First-principles data

Compound, Symmetry, Functional, Volume of the conventional unit cell (40 atoms) [Å³], Volume per atom [Å³]
K2CuSbCl6, Fm-3m, DFT-PBEsol, 1042, 26.05